Compound	Symmetry	Case	Theory	Remark	Result
AgPdCrO4	No. 74	T/K = 600	r²SCAN+U	-	size of cubic forces relative to harmonic forces in per cent for classical thermal motion 22; percentage contribution of four-phonon processes to the scattering of heat-carrying phonons 11; wave-like tunneling share of κL in percent 11
Fe3Pt2Pd	-	(101)-cut slab, ~10 Å thick ({301} of the parent tetragonal lattice), outermost Pt replaced by Ag	DFT-PBEsol	-	vacuum work function 4.47 eV
Rb2KUS4	No. 10	-	r²SCAN+rVV10	-	magnetic moment per atom 0.00 μB/atom
(1 3 1) SrCa5O6 surface	No. 12	SrCa5O6 termination above SrCa5O6	DFT-r2SCAN	-	surface energy per unit area 0.74 J/m²
CoNi2Pd	No. 123	-	DFT-r2SCAN	-	Co-site Vzz 3.15 ×10²¹ V/m²; asymmetry parameter of the electric field gradient at Co 0.00; absolute value of eQV_zz/h at the cobalt nucleus 32.0 MHz; frequency of the uppermost Co NQR line 6.85 MHz; Ni-site Vzz -0.75 ×10²¹ V/m²; asymmetry parameter of the electric field gradient at Ni 0.00
(0 1 0) Co4Ni surface	No. 71	7.0 Å thick	rVV10	-	magnetic moment per atom 1.49 μB/atom
LaCoRhAs2	P4/nmm	-	DFT-r2SCAN	-	Fermi-level density of states 0.51 per eV per atom
Ni5Cu2Sn	No. 139	-	DFT-r2SCAN	-	E_f -0.02 eV atom⁻¹
(1 0 -1) double perovskite Ca2CrTaO6 surface	-	2 O termination above O, from the bulk band edges	r²SCAN+U	-	E_vac − E_CBM 2.65 eV
Tl2SnAs2S6	No. 147	-	r²SCAN+rVV10	-	mean phonon frequency ⟨ω⟩ for Tl atoms 40 cm⁻¹; mean phonon frequency ⟨ω⟩ for Sn atoms 134 cm⁻¹; mean phonon frequency ⟨ω⟩ for As atoms 173 cm⁻¹; mean phonon frequency ⟨ω⟩ for S atoms 221 cm⁻¹
amorphous hafnium lanthanum oxide (La/(Hf+La) = 0.2)	-	-	r²SCAN with HSE06's shift	a learned potential made the glass	theoretical Tauc gap 5.437 eV; refractive index (633 nm) 2.089
KBeBAs2	No. 119	-	r²SCAN+rVV10	-	E_f -0.13 eV atom⁻¹